Calculated properties

[HSE06] orthorhombic AlCoNiAg in Pmmm, #47 (remark: doubtful: it relaxed to a cell whose proportions differ from the given one's by over 8%; another spin order may be lower): magnetic moment = 1.80 μB/formula unit